DFT results

We ran HSE on MnAs$_4$ [C2/m] and found that its calculated VBM–CBM gap is 0.00 eV.

When RbBe4P3 [R-3m] is calculated with HSE, the calculated VBM–CBM gap is 1.37 eV.

We ran HSE on Cs2CuH5 [I4mm] and found that its calculated VBM–CBM gap is 2.33 eV.

We ran HSE on Ba$_2$SeH$_2$ [P$\bar{3}$m1] (pressure: 4 GPa) and found that its calculated VBM–CBM gap is 2.88 eV.

When RbInI4O12 [C2] (-0.5% biaxial strain in the (001) plane) is calculated with r²SCAN, the calculated VBM–CBM gap is 3.58 eV.

We ran B1WC on Sr$_2$AgP [R$\bar{3}$m] and found that its calculated VBM–CBM gap is 1.24 eV.

We ran HSE on the TiPt$_5$ (100) surface [Cmmm] (9.7-Å-thick slab) and found that its calculated VBM–CBM gap is 0.00 eV.

We ran HSE on Ba$_3$ScHf$_2$O$_9$ [P$\bar{3}$m1] and found that its calculated VBM–CBM gap is 0.00 eV.